crystal; symmetry; method; real part of the dielectric function at 633 nm; ε″(633 nm)
BaY2Se3; P-3m1, No. 164; r2SCAN+rVV10; -1.6; 1.3